Calculated properties

Task: estimate the r²SCAN+rVV10 with HSE06 band edges result for PbI₂(0001)/cubic CdS(110).
Answer: valence-band offset (PbI₂ minus CdS) -0.195 eV and conduction-band offset (PbI₂ minus CdS) -0.107 eV

Q: What does r²SCAN+rVV10 with HSE06 band edges give for F-43m ScAuSn(110) on F-43m Li2AgSb(110)?
A: The valence-band offset (ScAuSn minus Li₂AgSb) is -0.0581 eV and the conduction-band offset (ScAuSn minus Li₂AgSb) is -0.568 eV.

Q: What does r²SCAN+rVV10 with HSE06 band edges give for Al₅C₃N(0001)/BP(111)B?
A: The valence-band offset (Al₅C₃N minus BP) is -1.32 eV and the conduction-band offset (Al₅C₃N minus BP) is -0.97 eV.

Q: What does r²SCAN+rVV10 with dielectric-dependent hybrid r²SCAN band edges give for AlSb(110)/InGaSb₂(100) [zincblende (110)], coincidence cell 3 (remark: this method missed its lab check)?
A: The valence-band offset (AlSb minus InGaSb₂) is -0.64 eV and the conduction-band offset (AlSb minus InGaSb₂) is 0.99 eV.

Q: What does r²SCAN+rVV10 give for P-4m2 AlInP2(112) [zincblende (110)] on P-4m2 InGaAs2(100) [zincblende (110)], fit 4 (remark: not checked against measurements)?
A: The valence-band offset (AlInP₂ minus InGaAs₂) is -0.77 eV and the conduction-band offset (AlInP₂ minus InGaAs₂) is 0.80 eV.

Task: estimate the r²SCAN+rVV10 with HSE06 band edges result for Nd₂O₂S(011̄1)/GaAs(110), coincidence cell 3 (remark: 4f levels left out).
Answer: valence-band offset (Nd₂O₂S minus GaAs) -1.57 eV and conduction-band offset (Nd₂O₂S minus GaAs) 1.01 eV

Task: estimate the r²SCAN+rVV10 with HSE06 band edges result for CoAl₂O₄(110)/GaAs(110).
Answer: valence-band offset (CoAl₂O₄ minus GaAs) -2.22 eV and conduction-band offset (CoAl₂O₄ minus GaAs) 1.56 eV

Q: What does r²SCAN+rVV10 with HSE06 band edges give for LaYO₃(100)/ScF₃(110)?
A: The valence-band offset (LaYO₃ minus ScF₃) is 3.11 eV and the conduction-band offset (LaYO₃ minus ScF₃) is 0.67 eV.